First-principles data

Formula & Space group & Theory & top-to-bottom frequency ratio of the lowest-lying gap in the PBEsol phonon spectrum (1 when there is no gap) & Harmonic ZPVE at the GGA-PBEsol level [meV atom⁻¹] & PBEsol vibrational entropy S$_{vib}$ at 298 K [J/(mol K)] \\
\hline
PbNb$_{2}$O$_{6}$ & #60 & PBEsol, harmonic & 1.02 & 61.9 & 207.9 \\